First-principles data

formula  symmetry  method  result
C₂H₈Co₃O₁₀S₂  P2₁/c  r2SCAN+rVV10 shifted to the HSE06 gap  refractive index at 589 nm (at 6° from a) 1.66; refractive index at 589 nm (along b) 1.70; refractive index at 589 nm (nearly perpendicular to the ab plane) 1.71
K3InC12O12F18  P-3  r2SCAN shifted to the HSE06 gap  refractive index at 589 nm (across c) 1.44; refractive index at 589 nm (along c) 1.47
CoTa3(PO4)6  P1  r2SCAN+U shifted to the HSE06 gap  refractive index at 589 nm (at 50° from c) 1.76; refractive index at 589 nm (at 43° from b) 1.77; refractive index at 589 nm (at 30° from a) 1.80
Na5H7Se4O18  P-1  r2SCAN shifted to the HSE06 gap  refractive index at 589 nm (at 45° from a) 1.60; refractive index at 589 nm (at 38° from b) 1.62; refractive index at 589 nm (at 8° from c) 1.63